Nb2MnRh9 (P4/mmm) / r²SCAN / bulk modulus: 250 GPa